hexagonal InGaN$_2$ (P-6m2); DFT-r2SCAN; unit cell volume: 52.70 Å³; number of formula units Z: 1
CdZnSe2 (P-4m2); AM05; unit cell volume (4 atoms): 103.3 Å³
rhombohedral Cd$_5$Se$_3$Te$_2$ (R3m); r²SCAN+D3(BJ); unit cell volume (hexagonal axes, 30 atoms): 923.5 Å³
monoclinic AgIn$_2$NiBiSb (C2); DFT-r2SCAN; unit cell volume (12 atoms): 264.0 Å³; volume per atom: 22.00 Å³
MgZn2S3 (I-4m2); DFT-PBEsol; unit cell volume (Z = 2): 243.7 Å³
Rb2Sn2O3 (R-3m); optB88-vdW; unit cell volume (hexagonal axes, Z = 3): 506.3 Å³
tetragonal InZr$_2$Ti (P4/mmm); PET-MAD-S 1.6 (machine-learned potential); unit cell volume: 85.44 Å³; number of atoms in the cell: 4; volume per atom: 21.36 Å³
rhombohedral Sn$_5$Ge$_2$Si$_3$ (R3m); PET-OMAD-S (machine-learned potential); unit cell volume (hexagonal axes): 824.9 Å³; number of atoms in the cell: 30
orthorhombic CaGe (Cmcm); DFT-r2SCAN; unit cell volume (8 atoms): 196.6 Å³
RbUN2 (Imma); DFT-r2SCAN; unit cell volume (Z = 4): 320.2 Å³
orthorhombic CaAgSb (Pnma); DFT-r2SCAN; unit cell volume (Z = 4): 299.8 Å³
orthorhombic SrAlH$_5$ (Ama2); r²SCAN+rVV10; unit cell volume (Z = 4): 288.4 Å³